First-principles data

K2SeS4 (C2/m)
functional: HSE06 with spin-orbit coupling
E_g,dir − E_g (HSE06+SOC): 0.23 eV
decrease in the HSE06 bandgap on including SOC: 0.01 eV

BO3Tl (No. 167)
functional: HSE06 with spin-orbit coupling
E_g,dir − E_g (HSE06+SOC): 0.52 eV
decrease in the HSE06 bandgap on including SOC: 0.00 eV

ordered K0.5Na0.5Te (No. 194)
functional: HSE06 with spin-orbit coupling
E_g,dir − E_g (HSE06+SOC): 0.00 eV
decrease in the HSE06 bandgap on including SOC: 0.28 eV

AlGaPoTe4 (No. 82)
functional: HSE06 with spin-orbit coupling
E_g,dir − E_g (HSE06+SOC): 0.27 eV
decrease in the HSE06 bandgap on including SOC: 0.53 eV

KNa2Cu3P2 (R-3m)
functional: HSE06 with spin-orbit coupling
E_g,dir − E_g (HSE06+SOC): 0.04 eV
decrease in the HSE06 bandgap on including SOC: 0.01 eV

tetragonal double perovskite barium yttrium tantalate
functional: HSE06 with spin-orbit coupling
E_g,dir − E_g (HSE06+SOC): 0.00 eV
decrease in the HSE06 bandgap on including SOC: 0.06 eV

chalcopyrite zinc germanium arsenide
functional: HSE06 with spin-orbit coupling
E_g,dir − E_g (HSE06+SOC): 0.00 eV
decrease in the HSE06 bandgap on including SOC: 0.09 eV

Cu2Te4TiZn (No. 31)
functional: HSE06 with spin-orbit coupling
E_g,dir − E_g (HSE06+SOC): 0.00 eV
decrease in the HSE06 bandgap on including SOC: 0.02 eV

IrLiSe2 (No. 164)
functional: HSE06 with spin-orbit coupling
E_g,dir − E_g (HSE06+SOC): 0.13 eV
decrease in the HSE06 bandgap on including SOC: -0.01 eV

Cd2MgS3 (No. 71)
functional: HSE06 with spin-orbit coupling
E_g,dir − E_g (HSE06+SOC): 0.05 eV
decrease in the HSE06 bandgap on including SOC: 0.00 eV